Calculations on monoclinic Al₅Sb₃Te₃ (space group Cm) with r2SCAN+rVV10 yield an elastic shear modulus of 25 GPa and a tensile modulus of 63 GPa.

Calculations on tetragonal HfZrIn (space group I4mm) with r2SCAN meta-GGA yield an elastic shear modulus of 31.6 GPa, a tensile modulus of 86.4 GPa, a Poisson's ratio (μ) of 0.37, a mass density of 9.51 g/cm3, a bulk modulus under hydrostatic loading of 109 GPa and a universal anisotropy index A^U of 45.